Computed values

When BiTaO4 [I41/a] is calculated with PBE, the conventional cell volume is 331.6 Å³, the number of atoms in the cell is 24 and the volume per atom is 13.81 Å³.

We ran PBEsol on Mg2GeO4 [Cmc21] and found that its unit cell volume is 264.0 Å³ and its number of formula units Z is 4.

We ran r2SCAN on Lu2InH [I-4m2] and found that its unit cell volume is 159.4 Å³ and its number of atoms in the cell is 8.

When Hf4FeSb2 [I4/mcm] is calculated with PBE, the unit cell volume (28 atoms) is 613.2 Å³.

We ran r²SCAN+rVV10 on BaSr2MgSi2O8 [P-3m1] and found that its volume of the unit cell is 181.3 Å³ and its number of formula units Z is 1.

We ran r²SCAN+rVV10 on CsK2PtO2 [Pnnm] and found that its volume of the unit cell is 283.0 Å³, its number of formula units Z is 2 and its volume per atom is 23.58 Å³.

When Ag [Im-3m] is calculated with PBEsol, the unit cell volume (2 atoms) is 33.52 Å³.

When Fe2NiSi3 [P212121] is calculated with r2SCAN, the cell volume is 260.6 Å³, the number of atoms in the cell is 24 and the volume per atom is 10.86 Å³.

When ScMo2O6 [P21/c] is calculated with r2SCAN, the unit-cell volume (18 atoms) is 204.1 Å³ and the volume per atom is 11.34 Å³.

When ThBiPo [Pnma] is calculated with r²SCAN+rVV10, the cell volume is 393.2 Å³ and the number of atoms in the cell is 12.

We ran MS2 on YMgCu4 [F-43m] and found that its unit cell volume is 364.6 Å³, its number of formula units Z is 4 and its volume per atom is 15.19 Å³.

We ran MACE-MPA-0 (machine-learned potential) on RuCuAl2 [P4/mmm] and found that its volume of the unit cell (Z = 1) is 53.66 Å³ and its volume per atom is 13.41 Å³.